mBEEF gives Rb4SeTe (space group R-3m) a volume of the conventional unit cell (hexagonal axes) of 871.2 Å³ and a number of formula units Z of 3.
DFT (PBEsol) predicts that Pb2CdS2Te (space group Cm, No. 8) has a unit cell volume of 311.7 Å³ and a number of atoms in the cell of 12.
r²SCAN+rVV10 predicts that MoPt3 (space group P6_3/mmc, No. 194) has a cell volume V (8 atoms) of 120.8 Å³.
DFT (PBE) predicts that Li14Si5 (space group R-3m, No. 166) has a cell volume (hexagonal axes, 57 atoms) of 823.6 Å³ and a volume per atom of 14.45 Å³.
PET-OMat-S (machine-learned potential) predicts that YCoFeSi2 (space group I-4m2) has a unit-cell volume (10 atoms) of 147.8 Å³ and a volume per atom of 14.78 Å³.
PET-OMat-S (machine-learned potential) gives Nd2Li3Ag (space group R-3m) a unit cell volume (hexagonal axes) of 416.7 Å³ and a number of atoms in the cell of 18.
r2SCAN meta-GGA gives Fe3Co4Ni16B6 (space group F-43m, No. 216) a unit cell volume of 1117 Å³ and a number of atoms in the cell of 116.
DFT (PBE) predicts that InAlN2 (space group P3m1, No. 156) has a unit-cell volume of 106.1 Å³ and a number of formula units Z of 2.
DFT (PBEsol) predicts that Ti2NbN3 (space group Immm, No. 71) has a unit cell volume (12 atoms) of 116.6 Å³ and a volume per atom of 9.718 Å³.
rev-vdW-DF2 gives Bi4Se4IBr3 (space group Pm) a unit cell volume (12 atoms) of 381.0 Å³.
r2SCAN meta-GGA gives Mg3Au2Zn2P4 (space group P-3m1, No. 164) a cell volume V of 199.1 Å³ and a number of atoms in the cell of 11.
PET-OMAD-S (machine-learned potential) predicts that Ga2AsBi (space group I-42d, No. 122) has a cell volume V of 428.1 Å³, a number of atoms in the cell of 16 and a volume per atom of 26.76 Å³.